First-principles data

compound & symmetry & functional & result \\
\hline
WMoSi4 & P4/mmm, No. 123 & GGA-PBEsol & unit cell volume (6 atoms) 80.01 Å³; volume per atom 13.33 Å³ \\
Pb2SeTe & P4/mmm, No. 123 & MACE-MPA-0 (machine-learned potential) & cell volume V 132.1 Å³; number of formula units Z 1 \\